Simulation summary

Crystal  Space group  Case  Method  Remark  Formation enthalpy [eV atom⁻¹]  expt.
V2W2BC3  Cm  -  SCAN  doubtful: it includes the strain energy of another functional's geometry  0.10  -
monoclinic LiMgCl3  C2/m, no. 12  -  r2SCAN  -  -2.11  -
Ba6Ti3Te2O18  R-3m  -  r2SCAN  -  -2.79  -
Ti2WAu  Ama2  -  PET-OMAD-S (machine-learned potential)  -  -0.20  -
trigonal TiMo3Se7Te  P3m1, no. 156  -  rev-vdW-DF2  -  -0.70  -
Na2Sr6Ni  Fm-3m  -  r2SCAN  -  0.02  -
triclinic Ag23PbCdO4(PO4)7  P1, no. 1  -  r²SCANh  -  -1.17  -
V5C3P2  R-3m  -  PBEsol  -  -0.73  -
Ca2AuCuP2  P-6m2  -  PBEsol  -  -0.89  -
orthorhombic La6YMg2  Fmmm, no. 69  -  r2SCAN  -  -0.01  -
La2Ga2O2Se3S  Pmc21  -  LDA  doubtful: it includes the strain energy of another functional's geometry  -1.93  -
orthorhombic PbSiO4  Cmmm, no. 65  -  N12  -  -1.56  -
tetragonal La2FeIn8  P4/mmm, no. 123  -  r2SCAN  -  -0.41  -
tetragonal K2MgCdAs2  P-4m2, no. 115  -  r²SCAN+rVV10  -  -0.71  -
Al2TiS4  P4122  no spin  r²SCAN+rVV10  -  -1.28  -
zinc-blende GaAs  -  -  HSE06+D3  -  -0.42  formation enthalpy -74 kJ/mol (zincblende)
rhombohedral MgTi3Ru4  R-3m, no. 166  -  vdW-DF-C09  doubtful: it includes the strain energy of another functional's geometry  -0.57  -
triclinic CuHg2GaTe2S2  P1, no. 1  -  r2SCAN  -  -0.35  -
In2AsP  P-4m2  -  r²SCAN+rVV10  -  -0.35  -
hexagonal La2CoGe3  P6/mmm, no. 191  -  r2SCAN  -  -0.74  -
rhombohedral GaSbO3  R-3, no. 148  -  r²SCAN+rVV10  -  -1.77  -
trigonal Pb3Zn3S4Te2  P3m1, no. 156  -  PET-OMat-S (machine-learned potential)  -  -0.44  -
Ta3V2Al6  Cmmm  -  r2SCAN  -  -0.19  -
rhombohedral Pd3Se2  R32, no. 155  -  LAK  doubtful: it includes the strain energy of another functional's geometry  -0.27  -